r2SCAN meta-GGA run on CaGe2PtRu in I-4m2, No. 119, 99Ru Mössbauer spectrum finished: isomer shift (IS) at the Ru site relative to Ru metal = -0.57 mm/s, quadrupolar coupling constant at the Ru nucleus = -0.22 mm/s, principal EFG component Vzz at the Ru site = -2.84 ×10²¹ V/m², EFG asymmetry parameter η at the Ru site = 0.00